Formula; Space group; Theory; Result
AlHS; Pnnm; r2SCAN+rVV10; "me* along c 0.31 m₀; effective mass of electrons along the crystallographic a axis 0.69 m₀; effective mass of electrons along the crystallographic b axis 0.85 m₀"
rhombohedral Li4Cu3CrO8; R-3m, no. 166; DFT (r2SCAN); "in-plane (ab) electron effective mass 1.1 m₀; me* along c 16 m₀"
Cs2NaSnOF5; I4mm; DFT (r2SCAN); "in-plane (ab) electron effective mass 0.60 m₀; me* along c 0.54 m₀"
tetragonal SrZnPF; P4/nmm, no. 129; DFT (r2SCAN); "in-plane (ab) electron effective mass 0.19 m₀; me* along c 2.2 m₀"
trigonal SrPdIrO6; P-31c, no. 163; DFT (r2SCAN); in-plane (ab) electron effective mass 17 m₀
orthorhombic RbNiPaSe3; Cmcm, no. 63; r2SCAN+rVV10; effective mass of electrons along the crystallographic a axis 5.7 m₀
triclinic CrVO3; P1, no. 1; r2SCAN+U; "electron effective mass me* (29° off the b-axis) 3.4 m₀; mn* at 21° to the bc-plane normal 4.6 m₀; effective electron mass at 8° to the [01−1] direction 7.4 m₀"
orthorhombic SrY2Se4; Cmcm, no. 63; r2SCAN+rVV10; "effective mass of electrons along the crystallographic a axis 0.28 m₀; effective mass of electrons along the crystallographic b axis 0.72 m₀; me* along c 1.4 m₀"
monoclinic SrBiCuTe3; P21/m, no. 11; r2SCAN+rVV10; "effective mass of electrons along the crystallographic b axis 0.14 m₀; mn* at 2° to the bc-plane normal 0.40 m₀; electron m* at 2° relative to the c axis 1.6 m₀"
orthorhombic Li4Ba3P4; Immm, no. 71; DFT (r2SCAN); "effective mass of electrons along the crystallographic b axis 0.26 m₀; effective mass of electrons along the crystallographic a axis 0.59 m₀"
Tl2ErYS4; P2/m; r2SCAN+rVV10; "electron effective mass me* at 4° from the (001) normal 0.65 m₀; effective electron mass at 4° to the a direction 1.1 m₀; effective mass of electrons along the crystallographic b axis 1.2 m₀"
monoclinic C6H10Cl2N2; C2/c, no. 15; r2SCAN+rVV10; "me* along c 3.8 m₀; electron effective mass m* parallel to the reciprocal axis a* 8.7 m₀; effective mass of electrons along the crystallographic b axis 11 m₀"
monoclinic K2In3GaBr6; C2/m, no. 12; r2SCAN+rVV10; "effective mass of electrons along the crystallographic b axis 0.32 m₀; me* along c 0.34 m₀; electron effective mass m* parallel to the reciprocal axis a* 1.4 m₀"
monoclinic KBiSnS3; P21/m, no. 11; r2SCAN+rVV10; "effective mass of electrons along the crystallographic b axis 0.23 m₀; electron effective mass perpendicular to the ab plane 0.43 m₀; effective mass of electrons along the crystallographic a axis 1.9 m₀"
orthorhombic CdZnS2; Pna21, no. 33; DFT (r2SCAN); "me* along c 0.18 m₀; effective mass of electrons along the crystallographic b axis 0.19 m₀; effective mass of electrons along the crystallographic a axis 0.20 m₀"
monoclinic Na3AgNp2Te6; C2/m, no. 12; r2SCAN+rVV10; "effective mass of electrons along the crystallographic a axis 12 m₀; effective mass of electrons along the crystallographic b axis 21 m₀"
monoclinic NaTiVCl6; C2/c, no. 15; r2SCAN+U; "mn* at 5° to the bc-plane normal 12 m₀; electron m* at 5° relative to the c axis 50 m₀"
triclinic C9H9BrCuN5; P-1, no. 2; r2SCAN+rVV10; "effective electron mass at 15° to the [1−10] direction 1.9 m₀; effective electron mass at 18° to the [110] direction 3.3 m₀; electron effective mass me* at 9° from the (001) normal 10 m₀"
monoclinic LaB3O6; C2/c, no. 15; DFT (r2SCAN); effective electron mass at 7° to the a direction 47 m₀
orthorhombic RaPbSi2O6; Cmcm, no. 63; DFT (r2SCAN); "effective mass of electrons along the crystallographic a axis 0.62 m₀; me* along c 0.74 m₀; effective mass of electrons along the crystallographic b axis 1.4 m₀"
EuCO3; Pnma; DFT (r2SCAN); "effective mass of electrons along the crystallographic a axis 1.0 m₀; effective mass of electrons along the crystallographic b axis 1.1 m₀; me* along c 1.2 m₀"
Li2TlAlTe4; I-4; r2SCAN+rVV10; "in-plane (ab) electron effective mass 0.49 m₀; me* along c 0.50 m₀"
CaZnGe2N4; I-4; DFT (r2SCAN); "in-plane (ab) electron effective mass 0.22 m₀; me* along c 0.21 m₀"
C4H4Li2O6; P21/c; r2SCAN+rVV10; "mn* at 8° to the bc-plane normal 1.0 m₀; electron m* at 8° relative to the c axis 2.0 m₀; effective mass of electrons along the crystallographic b axis 6.2 m₀"
monoclinic MgMn5Br12; C2/m, no. 12; r2SCAN+U+rVV10; "effective mass of electrons along the crystallographic b axis 1.0 m₀; effective mass of electrons along the crystallographic a axis 1.1 m₀"
monoclinic Li4BiInO6; C2, no. 5; DFT (r2SCAN); "effective electron mass at 4° to the [101] direction 0.49 m₀; effective mass of electrons along the crystallographic b axis 0.53 m₀; effective electron mass at 6° to the [10−1] direction 0.60 m₀"
SrBiAuTe3; P21/m; r2SCAN+rVV10; "effective mass of electrons along the crystallographic b axis 0.14 m₀; mn* at 3° to the bc-plane normal 0.48 m₀; electron m* at 3° relative to the c axis 2.1 m₀"
triclinic C16H18Se2; P-1, no. 2; r2SCAN+rVV10; "effective electron mass at 3° to the [10−1] direction 0.51 m₀; effective electron mass at 19° to the [101] direction 7.5 m₀; electron effective mass me* (3° off the b-axis) 19 m₀"
rhombohedral RbUTeSe; R3m, no. 160; r2SCAN+rVV10; "in-plane (ab) electron effective mass 0.35 m₀; me* along c 1.2 m₀"
orthorhombic Re2O3(PO4)2; Pnma, no. 62; DFT (r2SCAN); "effective mass of electrons along the crystallographic a axis 2.4 m₀; effective mass of electrons along the crystallographic b axis 3.0 m₀; me* along c 10 m₀"
monoclinic Na3Ga3VO8; C2/m, no. 12; r2SCAN+U; "effective mass of electrons along the crystallographic a axis 2.9 m₀; effective mass of electrons along the crystallographic b axis 8.0 m₀; electron effective mass perpendicular to the ab plane 44 m₀"
monoclinic Sn3Se2I2; C2/m, no. 12; r2SCAN+rVV10; "effective mass of electrons along the crystallographic b axis 0.20 m₀; mn* at 10° to the bc-plane normal 0.39 m₀; electron m* at 10° relative to the c axis 0.82 m₀"